DFT results

Cr3Si-type triniobium aluminide was studied in SevenNet-l3i5 (machine-learned potential), where its unit cell volume equals 141.6 Å³, its number of formula units Z equals 2 and its volume per atom equals 17.70 Å³. Ta2CuAl (space group I4/mmm, no. 139) was studied in r²SCAN, where its volume of the conventional unit cell (Z = 2) equals 125.0 Å³ and its volume per atom equals 15.63 Å³.